Calculated properties

Crystal & Space group & Method & Result \\
\hline
Ba2Cu(AsO4)2 & P-1 & r²SCAN & hole effective mass at 8° from [011] 25 m₀; hole effective mass at 11° from the normal to the bc plane 27 m₀ \\
GaHfF$_5$ & C2/c, monoclinic & r²SCAN & effective mass of holes at 6° to the ab-plane normal 1.2 m₀; m$_h$* (∥ b) 2.5 m₀; effective mass of holes at 6° to the a-axis 3.2 m₀ \\
Na2PbTeO6 & Pnn2 & r²SCAN & m$_h$* (∥ c) 2.3 m₀; m$_h$* (∥ b) 6.2 m₀; a-axis hole mass m$_h$,a 14 m₀ \\
Sr4Al6CrO16 & I-4m2 & r²SCAN & basal-plane hole effective mass 2.0 m₀; m$_h$* (∥ c) 1.9 m₀ \\
RuSbAs & Pmn21 & r²SCAN & a-axis hole mass m$_h$,a 0.59 m₀; m$_h$* (∥ b) 0.66 m₀; m$_h$* (∥ c) 0.67 m₀ \\
NiP2O6 & C2/c & r2SCAN+U & effective mass of holes at 27° to the ab-plane normal 3.0 m₀; m$_h$* (∥ b) 4.8 m₀; hole effective mass at 4° from [10−1] 8.1 m₀ \\
CsBiSnCl$_6$ & P312, trigonal & r2SCAN+rVV10 & basal-plane hole effective mass 16 m₀; m$_h$* (∥ c) 20 m₀ \\
NaRuBr$_6$ & P4$_2$/m, tetragonal & r2SCAN+rVV10 & basal-plane hole effective mass 8.7 m₀; m$_h$* (∥ c) 2.8 m₀ \\